formula & space group & functional & remark & result \\
\hline
ZnCoIrZr & F-43m & MACE-MPA-0 (machine-learned potential) & - & unit cell volume 241.1 Å³; number of formula units Z 4; volume per atom 15.07 Å³ \\
Ca2(CN2)F2 & P-3m1 & DFT-r2SCAN & - & unit cell volume 98.84 Å³; number of atoms in the cell 7; volume per atom 14.12 Å³ \\
Mg7Se5Te2 & R3m & DFT-r2SCAN & - & unit cell volume (hexagonal axes) 1184 Å³; number of formula units Z 3 \\
Y2Ru2Sn2C & C2/m & DFT-r2SCAN & - & unit cell volume 280.1 Å³; number of atoms in the cell 14 \\
InNiSb & F-43m & HSEsol & - & unit cell volume (Z = 4) 230.8 Å³ \\
AlCuAg₂ & P4mm & PET-MAD-S 1.6 (machine-learned potential) & doubtful: it relaxed to a cell whose proportions differ from the given one's by over 8% & unit cell volume 60.55 Å³; number of formula units Z 1 \\
PdPtFe₂ & P4/mmm & EAM (force field) & - & unit cell volume (4 atoms) 51.94 Å³ \\
germanium(II) fluoride (GeF₂) & P-3m1 & rev-vdW-DF2 & - & unit cell volume (Z = 1) 46.23 Å³ \\
NaBH4 & P42/nmc & revTPSS & - & unit cell volume (Z = 2) 108.7 Å³ \\
TaLiCl₆ & P-31m & r²SCAN+rVV10 & - & unit cell volume 200.3 Å³; number of atoms in the cell 8 \\
A-type lanthanum(III) oxide & - & DFT-r2SCAN & - & unit cell volume (5 atoms) 82.15 Å³ \\
Hg4MnGa2Te8 & I-4m2 & r²SCAN+rVV10 & - & unit cell volume (Z = 2) 978.0 Å³ \\
Cr₂VC₂ & Cmcm & DFT-r2SCAN & - & unit cell volume (Z = 4) 192.6 Å³; volume per atom 9.630 Å³ \\
Si4As3NO2 & P1 & DFT (LDA) & - & unit cell volume 173.1 Å³; number of formula units Z 1 \\
AlFeHf & Imma & DFT-r2SCAN & - & unit cell volume 187.8 Å³; number of atoms in the cell 12 \\
Ga₃InBa & I4mm & DFT-r2SCAN & - & unit cell volume 244.7 Å³; number of atoms in the cell 10 \\